* Tc₃Ru [P6₃/mmc, #194]: DFT-r2SCAN L* 83, redness (a*) 1, CIE b* -5, C*_ab 5
* Ti₂MoGe₂Si₄ [C222, #21]: DFT-PBEsol (remark: without LO-TO splitting) top zone-centre optical mode 406 cm-1
* In₂Ge₂S₃ [I2₁3, #199]: r2SCAN+rVV10 theoretical density 3.92 g/cc, E_compound − E_competing phases 444 meV atom⁻¹, E_coh 3.34 eV atom⁻¹
* CuTi₈N₄ [C2/m, #12]: DFT-r2SCAN V_zz at the Cu nucleus 0.59 ×10²¹ V/m², EFG asymmetry (Cu) 0.01, magnitude of C_Q(Cu) 3.15 MHz, highest pure quadrupole resonance frequency of copper 1.57 MHz
* Mg₅Zr [P1̄, #2]: DFT-r2SCAN interband imaginary permittivity ε″ at 3 eV 13, interband imaginary permittivity ε″ at 5 eV 2.6
* YRhGe [P6̄2m, #189]: DFT-r2SCAN Y 4d PDOS per atom integrated over occupied states 2.1, centroid of the occupied Y 4d PDOS (E_F = 0) -2.47 eV, Rh 4d PDOS per atom integrated over occupied states 8.3, centroid of the occupied Rh 4d PDOS (E_F = 0) -2.44 eV, Ge 4s PDOS per atom integrated over occupied states 1.3, centroid of the occupied Ge 4s PDOS (E_F = 0) -8.92 eV
* ScAgGa [P6̄m2, #187]: PET-OMat-S (machine-learned potential) E_form -0.4 eV atom⁻¹
* Ag2InSbS4 [Pmn21]: r2SCAN+rVV10 electron DOS effective mass 0.68 m₀, effective DOS N_c (T = 300 K) 1.4e+19 cm^-3, gap to the next-higher conduction band 0.00 eV, m_h* 0.89 m₀, hole density-of-states effective mass 0.99 m₀, valence-band effective DOS at 300 K 2.5e+19 cm^-3
* Na3LaSc2Te6 [C2/m]: r2SCAN+rVV10 La 5d PDOS per atom integrated over occupied states 1.9, La 4f PDOS per atom integrated over occupied states 0.2, normalized first moment of the occupied La 4f projected density of states about the VBM -1.15 eV, Sc 3d PDOS per atom integrated over occupied states 1.6, Te 5s PDOS per atom integrated over occupied states 1.8, normalized first moment of the occupied Te 5s projected density of states about the VBM -10.30 eV
* Li5Zr5Os4AlSn5 [I-4]: r2SCANh calculated band gap including spin-orbit coupling 0.78 eV, theoretical density 9.03 g/cc, E_compound − E_competing phases 72 meV atom⁻¹
* CaZnGe [P6̄m2, #187], electrons as charge carriers: HSE06 with spin–orbit coupling Seebeck coefficient at 600 K and a carrier concentration of 1e+18 cm⁻³ -10 uV/K, Seebeck coefficient at 600 K and a carrier concentration of 1e+19 cm⁻³ -10 uV/K, Seebeck coefficient at 600 K and a carrier concentration of 1e+20 cm⁻³ -11 uV/K, Seebeck coefficient at 600 K and a carrier concentration of 1e+21 cm⁻³ -13 uV/K
* CuC₁₂N₄H₈Br₂ [P1̄, #2]: r2SCAN+rVV10 shifted to the HSE06 gap long-wavelength index of refraction 1.87, electronic contribution to the dielectric constant 3.48, refractive index at 589 nm 1.92, long-wavelength Δn 0.360, optical anisotropy Δn (589 nm) 0.386, Abbe's number 20
* Ce₂Fe₁₇C₃ [R3̄m, #166]: r2SCAN with spin–orbit coupling orbital moment per Ce atom (M ∥ c) -0.167 μ_B, orbital magnetic moment of cerium with spins along the a axis -0.189 μ_B
* ZrAu₆Al₂ [P3̄m1, #164]: DFT-r2SCAN average QTAIM charge of Zr 1.73 e, average QTAIM charge of Au -0.86 e, average QTAIM charge of Al 1.72 e
* Tl₂Ag₂MnO₆ [C2/m, #12]: DFT-r2SCAN Tl 6s PDOS per atom integrated over occupied states 0.8, normalized first moment of the occupied Tl 6s projected density of states about the VBM -5.99 eV, Tl 6p PDOS per atom integrated over occupied states 0.7, normalized first moment of the occupied Tl 6p projected density of states about the VBM -4.01 eV, Ag 4d PDOS per atom integrated over occupied states 9.7, normalized first moment of the occupied Ag 4d projected density of states about the VBM -2.60 eV
* Ru₂Rh [P6̄m2, #187]: HSEsol softest optical mode frequency at q = 0 (negative if unstable) 88.37 cm-1